{"compound": "monoclinic Fe9Rh3B4", "space_group": "#6", "method": "r2SCAN", "mean Bader charge (Fe) [e]": 0.42, "mean Bader charge (Rh) [e]": -0.43, "mean Bader charge (B) [e]": -0.61}
{"compound": "tetragonal BaWO4", "method": "r²SCAN+U", "shear modulus [GPa]": 26, "Young's modulus [GPa]": 69}